Simulation summary

YAlN<sub>2</sub> [C2/m]
functional: r2SCAN
cell volume (Z = 6): 287.1 Å³
volume per atom: 11.96 Å³

monoclinic InGaO3 [C2/m]
functional: PBEsol
cell volume (Z = 4): 247.2 Å³

YAlO3 [R-3]
functional: PBEsol
cell volume (hexagonal axes): 335.8 Å³
number of atoms in the cell: 30

TmBi<sub>2</sub>O<sub>4</sub>I [P4/mmm]
functional: r2SCAN
cell volume: 146.4 Å³
number of formula units Z: 1
volume per atom: 18.30 Å³

PtAl<sub>4</sub>Si [P4/mmm]
functional: PBEsol
cell volume (Z = 1): 104.0 Å³

Sr<sub>2</sub>HfZrO<sub>6</sub> [I4/m]
functional: LDA
cell volume: 265.1 Å³
number of formula units Z: 2

Fe<sub>3</sub>Se [Pmmn]
functional: r2SCAN
cell volume: 126.2 Å³
number of formula units Z: 2

hcp columbium
functional: HISS
cell volume: 36.75 Å³
number of atoms in the cell: 2

GaAlSiO4 [P63]
functional: PBE
cell volume: 209.6 Å³
number of atoms in the cell: 14

Zr<sub>5</sub>P<sub>2</sub>Te<sub>4</sub> [R-3m]
functional: r²SCAN+rVV10
cell volume (hexagonal axes, 33 atoms): 776.5 Å³

BiAlO<sub>3</sub> [Pcca]
functional: r2SCAN
cell volume: 267.0 Å³
number of formula units Z: 4

bismuth oxyselenide (Bi<sub>2</sub>O<sub>2</sub>Se) [Immm]
functional: PBEsol
cell volume (Z = 2): 223.7 Å³

Ga<sub>12</sub>Te<sub>3</sub>Se<sub>3</sub>S<sub>4</sub> [P2/m]
functional: PBEsol
cell volume: 451.9 Å³
number of atoms in the cell: 22

Cs8In2O7 [P21/c]
functional: r²SCAN+rVV10
cell volume: 874.5 Å³
number of atoms in the cell: 34

TiNi<sub>2</sub>Al<sub>3</sub> [P-3m1]
functional: MACE-MPA-0 (machine-learned potential)
cell volume (Z = 1): 82.17 Å³
volume per atom: 13.70 Å³

Al<sub>2</sub>AsSb [R3m]
functional: PET-OMat-S (machine-learned potential)
cell volume (hexagonal axes, 12 atoms): 321.6 Å³
volume per atom: 26.80 Å³